First-principles data

| formula | space group | method | result |
|---|---|---|---|
| AgCrP2S6 | P2/c | r2SCAN+rVV10 | sliding barrier ΔE_slide 2.19 meV/Å² |
| RbWOBr4 | C2/m | DFT (r2SCAN) | sliding barrier ΔE_slide 1.74 meV/Å²; interlayer slip barrier (harder-to-shear interface if there are two) 1.74 meV/Å² |
| Nb2PdSe6 | Cc | r2SCAN+rVV10 | sliding barrier ΔE_slide 0.77 meV/Å²; interlayer slip barrier (harder-to-shear interface if there are two) 0.77 meV/Å² |
| 1T-CrTe2 | P-3m1 | r2SCAN+rVV10 | sliding barrier ΔE_slide 5.05 meV/Å²; interlayer slip barrier (harder-to-shear interface if there are two) 5.05 meV/Å² |